DFT-LDA predicts that LiScSTe (Cc) (remark: doubtful: it includes the strain energy of another functional's geometry) has a heat of formation of -1.30 eV/atom.
rev-vdW-DF2 gives YPdAs (Pnma) (remark: doubtful: it includes the strain energy of another functional's geometry) a heat of formation of -1.19 eV/atom.
r²SCAN predicts that Sr3UZr2N6 (C2/m) has a heat of formation of -1.54 eV/atom.
r2SCAN+rVV10 predicts that ordered In0.5Ga0.5 (P4/mmm) has a heat of formation of 0.10 eV/atom.